Calculated properties

Calculations on Al2GaInN4 (space group Pmn21) (partner: Ag(001)) with r²SCAN yield a work of adhesion to Ag(001) by r2SCAN of 1.13 J/m², a wetting ratio with Ag(001) by r2SCAN of 0.56 and an energy of the interface with Ag(001) by r2SCAN of 1.62 J/m².